Simulation summary

CaAlSn5 (R-3m) was studied in r2SCAN, where its magnetic moment per formula unit equals 0.00 μB. Within r2SCAN+rVV10, RbIr4Sb2 (Cmmm) is found to have a magnetic moment per formula unit of 0.00 μB.